First-principles data

Interstitial H in MgZn4S5 in P3m1 was studied in HSE, where its charge-state transition level (+/−) referenced to the VBM equals 1.86 eV and its charge-state transition level (+/−) under the CBM equals 1.59 eV.
Within r²SCAN, monoclinic Ca₄Ni₄Ga in C2/m, #12 is found to have a bulk modulus of 58 GPa.
Within r²SCAN, orthorhombic La₂PtZn₃ in Pmm2, #25 is found to have an enthalpy of formation of -0.67 eV per atom.
Fe6Mn3PdNi2 in P4/mmm was studied in GGA-PBEsol (remark: doubtful), where its bulk modulus equals 196 GPa.
Within r²SCAN, tetragonal Ag₂InBS₄ in I4̄, #82 is found to have a hole eff. mass (ab plane) of 0.77 m₀ and a c-axis hole mass mh,c of 1.7 m₀.
Within r²SCAN, hexagonal Hf₃Cu₄Ge₂ in P6̄2m, #189 is found to have an electric field gradient Vzz at Hf of -6.77 ×10²¹ V/m², a Hf-site field-gradient asymmetry parameter of 0.72, an unsigned quadrupole coupling constant (QCC) of Hf of 551 MHz, a frequency of the uppermost Hf NQR line of 112 MHz, an electric field gradient Vzz at Ge of -4.17 ×10²¹ V/m² and a Ge-site field-gradient asymmetry parameter of 0.00.
Within r²SCAN, chalcopyrite MgSnSb₂ is found to have an ordinary refractive index of 3.408 and a nc of 3.525.
Within r²SCAN, tetragonal Ca₂IrGa₁₂ in P4/mmm, #123 is found to have a shortest Ga–Ga bond length of 2.44 Å, a shortest Ir–Ga bond length of 2.54 Å and a shortest Ca–Ga bond length of 3.15 Å.
A (0001) slab of hexagonal Mg₃La in P6₃/mmc, #194 (slab thickness = 10.5 Å) was studied in HSE, where its calculated bandgap energy equals 0.00 eV. Experimentally, bulk Mg3La (Fm-3m) has a band gap of 0 eV (a metal, no gap).
tetragonal Y₂PtGa₁₀ in I4/mmm, #139 was studied in r²SCAN, where its bare plasma frequency ωpl equals 3.70 eV, its √⟨v_F²⟩ equals 6.57 ×10⁵ m/s, its product of resistivity and mean free path equals 27.5 ×10⁻¹⁶ Ω m², its minimum unscreened plasma frequency equals 1.84 eV, its maximum plasma frequency equals 4.34 eV and its ρλ along the most favorable axis equals 20.7 ×10⁻¹⁶ Ω m².
Within r²SCAN, orthorhombic Ba₆Zn₂In in Immm, #71 is found to have a magnetization M of 0.09 μ_B/atom.
Within r2SCAN+rVV10, LiPd2S3 in R-3m is found to have an average QTAIM charge of Li of 0.91 e, an average QTAIM charge of Pd of 0.33 e and an average QTAIM charge of S of -0.53 e.
cubic MgY₂Al in Fm3̄m, #225 was studied in GGA-PBEsol, where its cell volume per atom equals 24.2 Å3/atom.
Within r²SCAN, ScMg2Ga3 in P4/mmm is found to have a magnetization M of 0.00 μ_B/atom.
Within GGA-PBEsol, a (112̄0) slab of hexagonal BaAuO₂ in P6₃/mmc, #194 (slab thickness = 6.3 Å) is found to have a vacuum work function of 4.45 eV.
The (11-22) surface of Mg2Zn3Ga in P63/mmc was studied in r²SCAN, where its vacuum work function equals 4.03 eV.
Within r²SCAN, thiospinel CuFeCr₄S₈ is found to have a directionally averaged linear thermal expansion coefficient αL at 100 K of 3.3 ppm/°C, a directionally averaged linear thermal expansion coefficient αL at 200 K of 6.9 ppm/°C, a directionally averaged linear thermal expansion coefficient αL at room temperature of 8.1 ppm/°C, a directionally averaged linear thermal expansion coefficient αL at 400 K of 8.7 ppm/°C, a directionally averaged linear thermal expansion coefficient αL at 500 K of 8.9 ppm/°C and a directionally averaged linear thermal expansion coefficient αL at 700 K of 9.2 ppm/°C.
Within HSE06 + SOC, CB electrons in trigonal Sc₂GaF₉ in P3̄m1, #164 (remark: The electrons are so heavy that they may hop rather than move in bands, which the calculation assumes) is found to have a S at carrier concentration 1e+18 cm⁻³ and T = 600 K of -894 μV/K, a S at carrier concentration 1e+19 cm⁻³ and T = 600 K of -695 μV/K, a S at carrier concentration 1e+20 cm⁻³ and T = 600 K of -497 μV/K and a S at carrier concentration 1e+21 cm⁻³ and T = 600 K of -298 μV/K.
Within r²SCAN, the neutral yttrium vacancy in rhombohedral Y₂CI₂ in R3̄m, #166 (supercell of 35 atoms) is found to have a net magnetic moment of the simulation cell (spin only) of 3 Bohr magnetons and a max. atomic spin moment ms of 0.606 Bohr magnetons.
monoclinic TlCuPuBr₅ in C2/c, #15 was studied in r2SCAN+U, where its average QTAIM charge of Tl equals 0.74 e, its average QTAIM charge of Cu equals 0.58 e, its average QTAIM charge of Pu equals 1.93 e and its average QTAIM charge of Br equals -0.65 e.
orthorhombic KGdMgSe₃ in Cmcm, #63 was studied in r2SCAN+rVV10 shifted to the HSE06 gap, where its direct absorption edge (α = 1 μm⁻¹) equals 3.42 eV, its calculated energy difference ΔE (absorption onset minus band gap) equals 0.17 eV, its direct absorption edge (α = 10 μm⁻¹) equals 3.56 eV, its optical absorption coefficient for vertical transitions at a wavelength of 589 nm equals 0.00 per μm and its ideal solar cell efficiency η (thickness L = 0.5 μm, direct absorption) equals 1.6 %.
Within r²SCAN, trigonal LaGeSbO₆ in P312, #149 is found to have a distance to the convex hull of 0.0 meV per atom, a cohesion energy of 5.41 eV per atom, a ρ of 5.97 g cm⁻³ and a heat of formation with spin-orbit effects included of -2.359 eV per atom.
monoclinic C₅H₆ClN₃ in P2₁/c, #14 was studied in r2SCAN+rVV10, where its shortest H–N bond length equals 1.03 Å, its shortest C–H bond length equals 1.08 Å, its shortest C–N bond length equals 1.32 Å and its shortest C–Cl bond length equals 1.75 Å.
trigonal WMoAl₁₀ in P312, #149 was studied in HSE, where its wavenumber of the lowest-lying optical phonon at the Brillouin zone centre (negative if imaginary) equals 135.2 cm-1.